Calculated properties

At the DFT (r2SCAN) level, Na6MgSeS3 (Cmc21) shows a unit cell volume of 1006 Å³ and a number of atoms in the cell of 44.

According to DFT-LDA, B2AlAsSb2 (P3m1, #156) has a volume of the conventional unit cell of 116.5 Å³, a number of formula units Z of 1 and a volume per atom of 19.41 Å³.

At the r2SCAN+D3(BJ) level, silicon(IV) sulfide (Pa-3, #205) shows a volume of the unit cell (Z = 4) of 184.3 Å³.

At the DFT (r2SCAN) level, Nb3ZrN4 (P-6m2) shows a cell volume (8 atoms) of 87.67 Å³.

At the DFT (r2SCAN) level, ZrScP2 (P63/mmc, #194) shows a unit cell volume (16 atoms) of 297.3 Å³.

According to PET-OMat-S+D3(BJ) (machine-learned potential), Al2GaInP4 (Pm, #6) has a conventional cell volume of 342.9 Å³ and a number of atoms in the cell of 16.

At the hybrid DFT (HSE06) level, RuIr5Ta2Si4 (I4/mmm, #139) shows a unit cell volume (Z = 2) of 327.6 Å³.

At the MACE-MPA-0 (machine-learned potential) level, Mg2GeSiO6 (R3, #146) shows a volume of the unit cell (hexagonal axes) of 286.5 Å³, a number of atoms in the cell of 30 and a volume per atom of 9.550 Å³.